First-principles data

compound & space group & method & remark & energy relative to bcc [meV per atom] \\
\hline
hcp Fe & P6$_{3}$/mmc & DFT (LDA) & doubtful & -184.2 \\